We ran r2SCAN meta-GGA on CsTa14W20Sb4 [P4/mmm] and found that its crystal density is 15.21 g/cc, its formation energy with respect to competing phases is 61 meV per atom, its E_coh is 7.32 eV atom⁻¹ and its Fermi-level density of states is 0.38 per eV per atom. We ran r2SCAN meta-GGA on SrPdIn4 [Cmcm] and found that its volume per atom is 24.7 Å3/atom. We ran r²SCAN+rVV10 on C13H12FNO4 [No. 2] and found that its nitrogen electric field gradient (Vzz) is -4.93 ×10²¹ V/m², its asymmetry parameter η of the N EFG tensor is 0.58, its size of the N NMR quadrupolar coupling CQ is 2.44 MHz, its highest pure quadrupole resonance frequency of nitrogen is 2.18 MHz, its fluorine electric field gradient (Vzz) is 27.4 ×10²¹ V/m² and its asymmetry parameter η of the F EFG tensor is 0.18. We ran r2SCAN meta-GGA on Rh2PdK2O6 [No. 12] and found that its dNN(Pd–O) is 2.04 Å, its dNN(Rh–O) is 2.05 Å and its dNN(K–O) is 2.67 Å.